Simulation summary

r²SCAN+rVV10 predicts that a hexagonal CaAgAs (10-10)/rhombohedral Bi2Te2S (0001) stack has an interfacial work of separation of 0.70 J m-2 and a smallest cross-interface atomic separation of 3.17 angstrom. r²SCAN+rVV10 gives Au2Cs2P2S6 (C2/m) a volume per atom of 27.1 Å3/atom.